{"formula": "(11-20)-oriented monoclinic ordered In0.8Al0.2P0.8Sb0.2 surface", "sg": "Cm", "case": "t_film = 6.3 Å", "xc": "r²SCAN+D3(BJ)", "surface electron affinity (EA) [eV]": 4.52}
{"formula": "(111)-oriented tetragonal ordered Mg0.75Zn0.25O surface", "sg": "P4/mmm", "case": "ZnO-terminated, with MgO beneath, from the bulk band edges", "xc": "r2SCAN meta-GGA", "surface electron affinity (EA) [eV]": 1.58}